DFT results

| formula | symmetry | case | theory | remark | result |
|---|---|---|---|---|---|
| Hf3S2Se3Te | P3m1 | under biaxial strain of -1.6% in the (0001) plane | r2SCAN+D3(BJ) | - | minimum optical phonon frequency ω_min at the Γ point (imaginary modes negative) 17.61 1/cm |
| K2CaPbF6 | P2_1/c | - | DFT-r2SCAN | - | principal component of the electric field gradient at the potassium site -1.41 ×10²¹ V/m²; (Vxx − Vyy)/Vzz at the K site 0.67; abs(CQ) for K 2.05 MHz; highest-frequency K NQR line 1.10 MHz; principal component of the electric field gradient at the calcium site 0.67 ×10²¹ V/m²; (Vxx − Vyy)/Vzz at the Ca site 0.44 |
| NiTiTeO6 | R3 | - | r2SCAN+U | the magnetic order is undecided | magnetization M 0.00 μB per atom |
| SrZnNi2F8 | Cmmm | - | r2SCAN+U | - | average nickel spin moment with its induced spin polarisation included 2 Bohr magnetons |
| Zr3CuAu2Ga3Sn3 | P-1 | - | DFT-PBEsol | - | heat of formation -0.46 eV/atom |
| DySI | Pmmn | - | r2SCAN+rVV10 | - | mh* (DOS) 1.9 m₀; effective DOS Nv (T = 300 K) 6.7e+19 cm^-3; energy spacing of the two uppermost valence bands 0.00 eV |
| Ag5ZnIn | P4/mmm | - | DFT-r2SCAN | - | per-atom electron population of the occupied In(5p) states 2.6; occupied In 5p band center relative to the Fermi level -3.19 eV |
| InZr3N2(10-10) | P6_3/mmc | terminated by 0.5 In (out of InZr), with Zr (out of ZrN), N (out of ZrN), In0.5Zr (out of InZr) and ZrN beneath | DFT-r2SCAN | - | vacuum work function 3.40 eV |